HfPd3 in Pm-3m, no. 221 / hybrid DFT (HSE06) / unit-cell volume 63.16 Å³ / number of atoms in the cell 4 / volume per atom 15.79 Å³
MgBi4O8 in P-1, no. 2 / PET-OMAD-S+D3(BJ) (machine-learned potential) / unit cell volume (Z = 1) 190.5 Å³ / volume per atom 14.65 Å³
CsAgC2 in P42/mmc, no. 131 / DFT (r2SCAN) / cell volume 242.2 Å³ / number of formula units Z 2 / volume per atom 30.27 Å³
GeN in Pnnm, no. 58 / PET-OMAD-S (machine-learned potential) / unit-cell volume (8 atoms) 117.1 Å³ / volume per atom 14.63 Å³
B2 TiRh in Pm-3m, no. 221 / LAK / volume of the conventional unit cell 30.85 Å³ / number of formula units Z 1 / volume per atom 15.43 Å³
SnGeSe2 in R-3m, no. 166 / DFT (r2SCAN) / unit-cell volume (hexagonal axes) 295.2 Å³ / number of formula units Z 3 / volume per atom 24.60 Å³
chalcopyrite ZnGeAs2 in I-42d, no. 122 / r2SCAN+rVV10 / cell volume 356.2 Å³ / number of formula units Z 4
KTlCu4Nb2S8 in Pm, no. 6 / DFT (r2SCAN) / volume of the conventional unit cell (Z = 1) 376.2 Å³
PtTe2 in Pa-3, no. 205 / DFT (PBEsol) / cell volume 292.6 Å³ / number of formula units Z 4
Mg2Rh2Ge in Immm, no. 71 / DFT (r2SCAN) / unit cell volume (10 atoms) 168.3 Å³
LiCaSn in P-6m2, no. 187 / r2SCAN+SOC / cell volume V 225.1 Å³ / number of formula units Z 3 / volume per atom 25.01 Å³
Sc2Ru3Fe3C2 in P-4m2, no. 115 / DFT (r2SCAN) (remark: doubtful) / unit cell volume 127.6 Å³ / number of formula units Z 1
ZrMnZn4 in F-43m, no. 216 / HSE12s (remark: doubtful) / conventional cell volume (Z = 4) 399.4 Å³ / volume per atom 16.64 Å³
Ta3Mo13 in Pm-3m, no. 221 / DFT (PBEsol) / cell volume V (16 atoms) 250.8 Å³
CrB-type ScSi / DFT (LDA) / unit cell volume (Z = 4) 136.8 Å³
LuCuTe2 in P63mc, no. 186 / DFT (r2SCAN) / conventional cell volume (8 atoms) 219.1 Å³ / volume per atom 27.39 Å³
AcGaO3 in R-3c / hybrid DFT (HSE06) / unit cell volume (hexagonal axes, 30 atoms) 367.5 Å³ / volume per atom 12.25 Å³
Ta3ZrW2 in P4/mmm, no. 123 / r2SCAN+SOC / cell volume V (6 atoms) 108.0 Å³ / volume per atom 18.00 Å³
AuSbS2 in P-1 / DFT (PBEsol) / cell volume 202.0 Å³ / number of formula units Z 2 / volume per atom 25.25 Å³
NiSi in Pmmn, no. 59 / hybrid DFT (HSE06) / cell volume V 45.15 Å³ / number of formula units Z 2
ScHfPd4 in C2/m / DFT (r2SCAN) / unit-cell volume 201.6 Å³ / number of formula units Z 2
VPdPt in Pmmm, no. 47 / DFT (PBEsol) / unit cell volume (Z = 2) 83.98 Å³ / volume per atom 14.00 Å³
Ta2NbAsSb2 in Amm2, no. 38 / hybrid DFT (HSE06) / unit cell volume 235.5 Å³ / number of formula units Z 2 / volume per atom 19.62 Å³
Zr6TiGeO16 in C2 / DFT (PBE) / volume of the conventional unit cell (48 atoms) 541.7 Å³
Li2MgC2O6 in R-3, no. 148 / MACE-MPA-0 (machine-learned potential) / volume of the conventional unit cell (hexagonal axes, Z = 3) 316.0 Å³
LiThSb2 in I4/mmm, no. 139 / optB86b-vdW / unit cell volume 406.2 Å³ / number of formula units Z 4
Sr2HfAsO6 in P21/c, no. 14 / DFT (PBEsol) / unit-cell volume 256.1 Å³ / number of formula units Z 2 / volume per atom 12.80 Å³
Ga6PAs3Sb2 in Cm, no. 8 / DFT (PBEsol) / cell volume V 485.2 Å³ / number of formula units Z 2
Na2LiMoO3F3 in R3, no. 146 / DFT (PBEsol) / volume of the unit cell (hexagonal axes) 369.1 Å³ / number of formula units Z 3
Ca6Cu2AuBi3 in Immm, no. 71 / rev-vdW-DF2 / unit-cell volume (Z = 2) 650.9 Å³
Ga7AlP8 in P3m1 / MACE-MPA-0 (machine-learned potential) / cell volume 335.6 Å³ / number of formula units Z 1 / volume per atom 20.98 Å³
LaPdP in P63/mmc, no. 194 / DFT (r2SCAN) / cell volume (Z = 2) 126.8 Å³